First-principles data

When orthorhombic Co2Fe3Y (Cccm) is calculated with DFT-r2SCAN, the magnetic moment per formula unit is 10.58 μB.
We ran PBE+U on trigonal Li2O8V3Zn (P31c) (remark: another spin order may be lower) and found that its magnetic moment per formula unit is 3.00 μB.
When UAsTe (P4/nmm) is calculated with HSE12s, the magnetic moment per formula unit is 2.14 μB.
We ran DFT-PBEsol on ScMoSi (P4/nmm) and found that its magnetic moment per formula unit is 0.00 μB.
We ran DFT-HSE06 on monoclinic B2BaC8 (P2_1/c) and found that its magnetic moment per formula unit is 0.00 μB.
We ran PBE+D3(BJ) on tetragonal manganese(II) chloride (P4_2/nmc) (remark: not the ground state) and found that its magnetic moment per formula unit is 5.00 μB.
When SrLaNi4P4 (Cmmm) is calculated with DFT-r2SCAN, the magnetic moment per formula unit is 0.00 μB.
We ran DFT-HSE06 on trigonal GeO6SbY (P312) and found that its magnetic moment per formula unit is 0.00 μB.
We ran r²SCAN+rVV10 on cubic BrClIn2 (Fm-3m) and found that its magnetic moment per formula unit is 0.00 μB.
When monoclinic lanthanum borate (C2/c) is calculated with HSEsol, the magnetic moment per formula unit is 0.00 μB.
We ran HSEsol on Sc6TeO12 (R-3) and found that its magnetic moment per formula unit is 0.00 μB.
When Sc3Ir (Pnma) is calculated with DFT-r2SCAN, the magnetic moment per formula unit is 0.00 μB.
When monoclinic nickel chlorate (P2_1/c) is calculated with r²SCAN+U, the magnetic moment per formula unit is 0.00 μB.
When orthorhombic AuCl3Co (Cmc2_1) is calculated with HSE06+D3(BJ) (remark: another spin order may be lower), the magnetic moment per formula unit is 3.0 μB.
When orthorhombic Co2CuGe4MnSc2 (C222) is calculated with DFT-r2SCAN (remark: another spin order may be lower), the magnetic moment per formula unit is 5.88 μB.
When novgorodovaite (Ca2(C2O4)Cl2·2H2O) is calculated with r²SCAN+rVV10, the magnetic moment per formula unit is 0.00 μB.
When monoclinic AuLuSe2 (P2_1/c) is calculated with r²SCAN+rVV10, the magnetic moment per formula unit is 0.00 μB.
When monoclinic MnN3SrZr (P2_1/m) is calculated with DFT-HSE06 (remark: other calculations of this phase find no net moment), the magnetic moment per formula unit is 2.7 μB.
When orthorhombic Co4Ir2TaW (Amm2) is calculated with DFT-PBEsol (remark: doubtful), the magnetic moment per formula unit is 0.47 μB.
When hexagonal Ce6In5Pd12 (P6_3/mcm) is calculated with DFT-r2SCAN, the magnetic moment per formula unit is 1.90 μB.
When tetragonal calcium oxalate (P4_2/mnm) is calculated with r²SCAN+rVV10, the magnetic moment per formula unit is 0.00 μB.
We ran DFT-r2SCAN on orthorhombic AcAu (Cmcm) and found that its magnetic moment per formula unit is 0.00 μB.
When Tl2ZnSe2 (P-4m2) is calculated with r²SCAN+rVV10, the magnetic moment per formula unit is 0.00 μB.
We ran RPBE on tetragonal O6RuSnSr2 (I4/m) (remark: another spin order may be lower) and found that its magnetic moment per formula unit is 2.0 μB.